{"formula": "BaAg2Al2", "sg": "P4/nmm", "xc": "DFT (r2SCAN)", "Vzz at the Ba nucleus [×10²¹ V/m²]": 0.62, "quadrupole asymmetry parameter for barium": 0.00, "Ba quadrupolar coupling magnitude [MHz]": 3.55, "frequency of the uppermost Ba NQR line [MHz]": 1.78}
{"formula": "tetragonal BaPd2InAl", "sg": "P4/nmm", "xc": "DFT (r2SCAN)", "Vzz at the Ba nucleus [×10²¹ V/m²]": 2.13, "quadrupole asymmetry parameter for barium": 0.00, "Ba quadrupolar coupling magnitude [MHz]": 12.2, "frequency of the uppermost Ba NQR line [MHz]": 6.08, "Vzz at the In nucleus [×10²¹ V/m²]": -0.79, "quadrupole asymmetry parameter for indium": 0.00}